Calculated properties

TeO2 (Pmc2_1) by r2SCAN+rVV10 => mean net atomic charge of Te from Bader analysis 2.41 e, mean net atomic charge of O from Bader analysis -1.20 e
Sc2ZnB6 (Pmma) by r2SCAN => formation enthalpy -0.55 eV atom⁻¹
sodium calcium lanthanum hydride NaCaLaH6 (P3) by PET-MAD-S 1.6 (machine-learned potential) => lowest optical phonon frequency at Γ (imaginary shown as negative) 29.74 cm⁻¹
InGeTe3 (P-31m) by r2SCAN+rVV10 (remark: without LO-TO splitting) => highest optical phonon frequency at Γ 286 cm⁻¹
BaIn2Te4 (Cccm) by HSE06, with r2SCAN's spin-orbit correction => computed photodiode E_g 1.46 eV
zirconium gallium telluride Zr2GaTe (Cmcm) by r2SCAN+rVV10 => maximum ρλ over the transport axes 51.7 ×10⁻¹⁶ Ω m²
lithium copper phosphide Li2CuP (P6_3/mmc) by r2SCAN => elongation of the equilibrium crystal shape 1, Wulff shape flatness 1.74, percentage area of the main crystallographic form in the equilibrium habit 43 %, average surface energy of the equilibrium crystal shape 0.69 J m-2, formation energy at a particle size of 5 nm -0.556 eV atom⁻¹, sphericity of the equilibrium crystal shape 0.86
bismuth aluminum sulfide BiAl2S4 (P4/nnc) by r2SCAN => band gap E_g neglecting spin-orbit coupling (r2SCAN) 2.97 eV